Computed values

When MgTiSe₃ in R3̄ is calculated with PET-OMAD-S (machine-learned potential), the bulk elastic modulus is 62 GPa. When Cs₃Co₂Fe₃O₁₀ in I4̄2d is calculated with r2SCAN+U, the magnetic moment per atom is 0.0 Bohr magnetons per atom. We ran Boltzmann equation in r2SCAN on PbZr(BO₃)₂ in R3̄ (temperature: 300) and found that its r²SCAN-calculated mean κph at room temperature is 2.3 W/m·K. When KBaPo₃ in Cmcm is calculated with r2SCAN+rVV10, the hyperbolic bandwidth is 2.89 eV, the C* (CIE L*C*h) is 6, the L* is 70, the red–green coordinate a* is -3, the color coordinate b* is 5 and the minimum ħω_p over polarizations is 0.43 eV. We ran DFT (r2SCAN) on LuGaF₆ in Fm3̄m and found that its electronic dielectric constant is 2.00, its frequency of the softest optical mode at the Brillouin-zone center is -35 cm⁻¹ and its top of the phonon spectrum at Γ with the LO–TO correction applied is 664 cm⁻¹. We ran DFT (PBEsol) on face-centered cubic Pd and found that its cell length a is 3.876 Å, its density ρ is 12.14 g/cm³ and its average distance from each atom to its closest neighbor is 2.741 Å. In experiments on it, a = 3.881 Å and the density is 12.02 g/cm³ (cubic, 293 K). When Rb₂KFeF₆ in Fm3̄m (start: r²SCAN) is calculated with spin-polarised G0W0@r2SCAN (with PBE+U's spin-orbit coupling added), the spin–orbit-corrected G₀W₀(r²SCAN) bandgap is 6.69 eV, the exchange splitting of the conduction band edge from G0W0 on top of r2SCAN including spin-orbit coupling is 1.66 eV and the position of the lowest empty d state relative to the CBM from r²SCAN-based G₀W₀ with spin-orbit coupling is 0.00 eV. We ran RPBE on ZnCS3 in R-3c and found that its formation energy from the elements is 0.0 eV per atom.